When C$_{6}$H$_{7}$K$_{2}$NO$_{9}$S (P$\bar{1}$) is calculated with r2SCAN+rVV10, the average QTAIM atomic volume of K is 19.2 Å3, the average QTAIM atomic volume of C is 9.7 Å3, the average QTAIM atomic volume of O is 17.1 Å3, the average QTAIM atomic volume of N is 7.2 Å3, the average QTAIM atomic volume of H is 4.0 Å3 and the average QTAIM atomic volume of S is 3.8 Å3.
When Zr$_{2}$Nb$_{4}$In (I4/mmm) is calculated with linear response in r2SCAN, the EPC constant λ is 1.24.
When Bi$_{6}$RuO$_{12}$ (P$\bar{1}$) is calculated with r2SCAN, the bulk elastic modulus is 81 GPa.
We ran r2SCAN on Ag2PdAlF6 (P-1) and found that its average Bader charge of Ag is 0.74 e, its average Bader charge of Pd is 0.80 e, its average Bader charge of Al is 2.64 e and its average Bader charge of F is -0.82 e.